r2SCAN predicts that NaAgSiF6 in P312 has a mean Bader charge (Na) of 0.94 e, a mean Bader charge (Ag) of 0.80 e, a mean Bader charge (Si) of 3.41 e and a mean Bader charge (F) of -0.86 e.

r2SCAN gives Mn3As in Cmcm, No. 63 a mean Bader charge (Mn) of 0.43 e and a mean Bader charge (As) of -1.30 e.

r2SCAN+rVV10 gives AgSn3Cl7 in P2_1, No. 4 a mean Bader charge (Ag) of 0.60 e, a mean Bader charge (Sn) of 1.30 e and a mean Bader charge (Cl) of -0.64 e.

r2SCAN gives Ni4SnSe8 in F-43m a mean Bader charge (Ni) of 0.56 e, a mean Bader charge (Sn) of 1.16 e and a mean Bader charge (Se) of -0.43 e.

r2SCAN predicts that HfNbIr6 in P4/mmm, No. 123 has a mean Bader charge (Hf) of 1.90 e, a mean Bader charge (Nb) of 1.68 e and a mean Bader charge (Ir) of -0.60 e.

r2SCAN predicts that Zr3AgZn2 in P4/mmm has a mean Bader charge (Zr) of 1.13 e, a mean Bader charge (Ag) of -1.16 e and a mean Bader charge (Zn) of -1.11 e.

r2SCAN+U gives Tl3Zn2NiF9 in P-3m1, No. 164 a mean Bader charge (Tl) of 0.89 e, a mean Bader charge (Zn) of 1.52 e, a mean Bader charge (Ni) of 1.50 e and a mean Bader charge (F) of -0.80 e.

r2SCAN predicts that Fe5Pt in Cmmm, No. 65 has a mean Bader charge (Fe) of 0.25 e and a mean Bader charge (Pt) of -1.27 e.

r2SCAN gives TaFe4Al in F-43m, No. 216 a mean Bader charge (Ta) of 0.85 e, a mean Bader charge (Fe) of -0.50 e and a mean Bader charge (Al) of 1.14 e.

r2SCAN predicts that Sr2ZrIrO6 in Fm-3m has a mean Bader charge (Sr) of 1.64 e, a mean Bader charge (Zr) of 2.58 e, a mean Bader charge (Ir) of 1.83 e and a mean Bader charge (O) of -1.28 e.

r2SCAN predicts that HfPtZn2 in Cmcm has a mean Bader charge (Hf) of 1.72 e, a mean Bader charge (Pt) of -1.67 e and a mean Bader charge (Zn) of -0.02 e.

r2SCAN+rVV10 predicts that BaPbCdBr6 in P-31c has a mean Bader charge (Ba) of 1.59 e, a mean Bader charge (Pb) of 1.22 e, a mean Bader charge (Cd) of 1.11 e and a mean Bader charge (Br) of -0.65 e.

r2SCAN predicts that TaMn in Pm-3m has a mean Bader charge (Ta) of 0.75 e and a mean Bader charge (Mn) of -0.75 e.

r2SCAN gives ZnGa3Sn in P21/m a mean Bader charge (Zn) of 0.00 e, a mean Bader charge (Ga) of -0.01 e and a mean Bader charge (Sn) of 0.01 e.

r2SCAN predicts that DyAu2In in Fm-3m has a mean Bader charge (Dy) of 1.69 e, a mean Bader charge (Au) of -1.06 e and a mean Bader charge (In) of 0.43 e.

r2SCAN gives Pd8Bi in I4/mmm, No. 139 a mean Bader charge (Pd) of -0.09 e and a mean Bader charge (Bi) of 0.75 e.

r2SCAN gives CaZr(BO3)2 in R-3 a mean Bader charge (Ca) of 1.67 e, a mean Bader charge (Zr) of 2.77 e, a mean Bader charge (B) of 2.42 e and a mean Bader charge (O) of -1.55 e.

r2SCAN+rVV10 gives PdIBr4 in P-1 a mean Bader charge (Pd) of 0.65 e, a mean Bader charge (I) of 0.30 e and a mean Bader charge (Br) of -0.24 e.

r2SCAN predicts that Ca2MgNi3As4 in P-4m2 has a mean Bader charge (Ca) of 1.42 e, a mean Bader charge (Mg) of 1.60 e, a mean Bader charge (Ni) of -0.19 e and a mean Bader charge (As) of -0.97 e.

r2SCAN gives Dy4RhCd in F-43m, No. 216 a mean Bader charge (Dy) of 0.95 e, a mean Bader charge (Rh) of -2.39 e and a mean Bader charge (Cd) of -1.38 e.

r2SCAN gives Rh2SiSb in P2_1/m, No. 11 a mean Bader charge (Rh) of -0.66 e, a mean Bader charge (Si) of 0.84 e and a mean Bader charge (Sb) of 0.47 e.

r2SCAN+rVV10 gives Ba7AsS5 in Cmcm, No. 63 a mean Bader charge (Ba) of 1.35 e, a mean Bader charge (As) of -1.92 e and a mean Bader charge (S) of -1.48 e.

r2SCAN+rVV10 gives C6H9N3O2 in P2_12_12_1, No. 19 a mean Bader charge (C) of 0.66 e, a mean Bader charge (H) of 0.27 e, a mean Bader charge (O) of -1.29 e and a mean Bader charge (N) of -1.28 e.

r2SCAN gives Mg2CoAuN in P4/mmm, No. 123 a mean Bader charge (Mg) of 1.67 e, a mean Bader charge (Co) of 0.37 e, a mean Bader charge (Au) of -1.82 e and a mean Bader charge (N) of -1.89 e.

r2SCAN predicts that HfAu6In in C2/m, No. 12 has a mean Bader charge (Hf) of 1.95 e, a mean Bader charge (Au) of -0.47 e and a mean Bader charge (In) of 0.87 e.

r2SCAN gives Cu4InGe in F-43m a mean Bader charge (Cu) of -0.12 e, a mean Bader charge (In) of 0.53 e and a mean Bader charge (Ge) of -0.07 e.

r2SCAN predicts that MoCrIr2 in Pmm2, No. 25 has a mean Bader charge (Mo) of 0.90 e, a mean Bader charge (Cr) of 0.96 e and a mean Bader charge (Ir) of -0.93 e.

r2SCAN predicts that MgTiB4 in P6/mmm, No. 191 has a mean Bader charge (Mg) of 1.68 e, a mean Bader charge (Ti) of 1.58 e and a mean Bader charge (B) of -0.81 e.

r2SCAN+rVV10 predicts that Tl5In2GaSe8 in P-42m, No. 111 has a mean Bader charge (Tl) of 0.60 e, a mean Bader charge (In) of 1.12 e, a mean Bader charge (Ga) of 1.07 e and a mean Bader charge (Se) of -0.79 e.

r2SCAN gives Ba2Pt2Sn in Immm, No. 71 a mean Bader charge (Ba) of 1.22 e, a mean Bader charge (Pt) of -1.11 e and a mean Bader charge (Sn) of -0.21 e.

r2SCAN+U predicts that Rb3K3PuBr8 in R-3m has a mean Bader charge (Rb) of 0.85 e, a mean Bader charge (K) of 0.85 e, a mean Bader charge (Pu) of 1.50 e and a mean Bader charge (Br) of -0.82 e.

r2SCAN gives ScRhIrZn in Pmmm, No. 47 a mean Bader charge (Sc) of 1.59 e, a mean Bader charge (Rh) of -0.80 e, a mean Bader charge (Ir) of -1.18 e and a mean Bader charge (Zn) of 0.39 e.